DFT results

formula, symmetry, functional, result
monoclinic Pd3S4Cl2, No. 12, r²SCAN+rVV10, unit cell volume (Z = 2) 364.0 Å³; volume per atom 20.22 Å³
orthorhombic Ta3Ge4Si2, No. 21, PET-MAD-S 1.6 (machine-learned potential), unit cell volume 276.2 Å³; number of atoms in the cell 18
tetragonal SrTh3RuS3, No. 123, r²SCAN+rVV10, volume of the unit cell 195.3 Å³; number of formula units Z 1; volume per atom 24.41 Å³
hexagonal AgNiS2, No. 194, r²SCAN, unit cell volume (8 atoms) 140.2 Å³
orthorhombic Rh5Ga2Sn, No. 55, r²SCAN, cell volume V 233.8 Å³; number of atoms in the cell 16
rhombohedral Ta5C2Ge2Sn, No. 160, r²SCAN, volume of the conventional unit cell (hexagonal axes) 536.9 Å³; number of formula units Z 3
tetragonal Sc2O2Se, No. 139, PBEsol, unit cell volume (Z = 2) 144.7 Å³; volume per atom 14.47 Å³
monoclinic FeF2 (iron(II) fluoride), No. 10, r²SCAN+U+rVV10, cell volume V (12 atoms) 145.7 Å³; volume per atom 12.14 Å³
ZrV2O5, Cmcm, r²SCAN+U, unit-cell volume 393.6 Å³; number of formula units Z 4; volume per atom 12.30 Å³
monoclinic Lu6CN2, No. 12, HSE06, unit cell volume 350.2 Å³; number of atoms in the cell 18
Al2AsP, P-4m2, r²SCAN+rVV10, conventional cell volume (4 atoms) 85.96 Å³
monoclinic La3Ru2Ga3, No. 12, r²SCAN, unit cell volume (16 atoms) 375.4 Å³